Computed values

La5Ni2Ga3 in Cmcm, orthorhombic
functional: r2SCAN
La 5d PDOS at EF (states/eV/La atom): 0.97
La 4f PDOS at EF (states/eV/La atom): 0.10
Ni 3d PDOS at EF (states/eV/Ni atom): 0.55
Ga 4s PDOS at EF (states/eV/Ga atom): 0.021
Ga 4p PDOS at EF (states/eV/Ga atom): 0.45

Ca2MnN3 in P-1, triclinic
functional: r2SCAN
single-crystal elastic constant C44: 76.3 GPa
single-crystal elastic constant C55: 41.9 GPa
single-crystal elastic constant C66: 45.9 GPa
single-crystal elastic constant C14: 4.9 GPa
single-crystal elastic constant C15: 1.8 GPa
single-crystal elastic constant C16: -5.4 GPa

Zn2GeSiN4 in P2_1, monoclinic, point defect v(Si), chemical potentials set by the host's decomposition products
functional: r2SCAN with HSE06 band edges
remark: further charges may be stable
defect formation enthalpy with the Fermi energy at midgap: 7.20 eV

orthorhombic sodium tantalate in Pnma, orthorhombic, conduction electrons
functional: r2SCAN + SOC
thermoelectric power (TEP) at 900 K with doping of 1e+18 per cubic centimetre: -718 μV/K
thermoelectric power (TEP) at 900 K with doping of 1e+19 per cubic centimetre: -520 μV/K
thermoelectric power (TEP) at 900 K with doping of 1e+20 per cubic centimetre: -326 μV/K
thermoelectric power (TEP) at 900 K with doping of 1e+21 per cubic centimetre: -148 μV/K

PON in I212121
functional: G0W0 with the Bethe-Salpeter equation (from r2SCAN)
remark: estimated for the indirect exciton, with the direct one at 7.50 eV
computed Eg^opt (G0W0+BSE): 6.97 eV

6H-SiC(000-1)/WB2 interface
functional: r2SCAN
interfacial energy σ: 1.19 J/m^2

ZrS3 in P21/m, at 600 K
functional: r2SCAN+rVV10
lattice thermal conductivity: 5.5 W/m-K
κL (isotopically pure): 5.5 W/m-K
κ_lat (grain size 100 nm): 3.8 W/m-K
lattice thermal diffusivity (D_lat): 2.8 mm²/s
ρc_v: 1.92 MJ/(m³ K)
Cv-weighted anharmonic phonon linewidth as % of frequency: 2.8

AgSe3 in I4/mmm, tetragonal
functional: r2SCAN
ħω_p (intraband, unscreened): 6.21 eV
minimum unscreened ħω_p over polarizations: 2.35 eV
first (lowest) plasmon energy: 18.69 eV
localised surface plasmon Q factor (−ε1/ε2) for 633 nm light: 0.35
solar-weighted absorptance of an optically thick sample: 20 %

Lu2WO6 in P2/c, Cl on O's site, site 4g at 0.35 0.03 0.07
functional: r2SCAN with HSE06 band edges
remark: further charges may be stable
E_ZPL (hole capture, initial charge 0): 3.85 eV
relaxation energy for hole capture in charge state 0: 0.87 eV
average phonon energy ⟨ħω⟩ for hole trapping at a defect of charge 0: 77 meV
Huang–Rhys factor S (lower bound, hole capture, q = 0): 11.3
classical barrier height Eb for nonradiative h⁺ capture at q = 0: 2.56 eV
vertical emission energy for radiative hole capture by the 0 state: 2.98 eV

Ti2Fe2RhIrGa2 in P-4m2
functional: r2SCAN
density of states at the Fermi energy: 0.027 per eV per atom

SnAsTe3 in R3m, rhombohedral
functional: r2SCAN+D4
density ρ: 6.37 g/cm³
decomposition energy ΔEd (compound minus competing phases): 27 meV per atom
electronic density of states at the Fermi level N(EF): 0.47 per eV per atom

Hf8C5N3 in R-3m, rhombohedral
functional: r2SCAN
remark: metallic, and in good metals electrons carry most of the heat
B/G ratio: 1.27
longitudinal acoustic velocity: 6.38 km/s
transverse sound velocity: 3.95 km/s
mean sound speed: 4.36 km/s
Debye characteristic temperature: 564 K
κL,min: 1.5 W/m-K

FeIn2S4 in I-42m
functional: r2SCAN+rVV10
vibrational free energy F_vib at T = 50 K: 37 meV per atom
vibrational free energy F_vib at T = 100 K: 33 meV per atom
vibrational free energy F_vib at T = 200 K: 14 meV per atom
vibrational free energy F_vib at T = 298 K: -14 meV per atom
vibrational free energy F_vib at T = 600 K: -142 meV per atom
vibrational free energy F_vib at T = 1000 K: -371 meV per atom

BaSr2In3 in P4/mmm, tetragonal
functional: HSE06
DOS within ~0.2 eV of EF: 0.549 states/eV per atom

RbKSb2S4 in C2, monoclinic
functional: r2SCAN+rVV10
V/N: 30.2 Å3/atom

I4/mmm Sr2TiO4(110) on F-43m BeS(110)
functional: r2SCAN+rVV10 with HSE06 band edges
VBO (Sr2TiO4 relative to BeS): -1.45 eV
CBO (Sr2TiO4 relative to BeS): -1.99 eV